Task: estimate the r2SCAN result for BaSrSn [#62] (evaluated at temperature T = 600 K).
Answer: lattice component of thermal conductivity (κl) 0.56 W m⁻¹ K⁻¹, lattice thermal conductivity without isotope scattering 0.56 W m⁻¹ K⁻¹, phonon thermal conductivity κph in grains of size 100 nm 0.50 W m⁻¹ K⁻¹, phononic thermal diffusivity 0.56 mm²/s, constant-volume volumetric heat capacity ρc_v 0.99 MJ/(m³ K) and mode-heat-capacity-weighted average anharmonic linewidth as a percentage of frequency 4.2

Task: estimate the r²SCAN+rVV10 result for C₁₄H₁₄O₂Se [#2].
Answer: electron density-of-states effective mass 3.4 m_e, effective density of states in the conduction band at 300 K 1.6e+20 cm^-3, splitting between the lowest and second-lowest conduction bands 0.11 eV, effective mass of a hole (m*h) 24 m_e, mh* (DOS) 12 m_e and valence-band effective DOS at 300 K 1e+21 cm^-3

Task: estimate the HSE06 result for Mn₅TiO₁₂ [#12].
Answer: enthalpy of formation -1.88 eV atom⁻¹

Task: estimate the r2SCAN result for La₅Zn₂ [#72].
Answer: mean atomic volume 30.3 Å³ per atom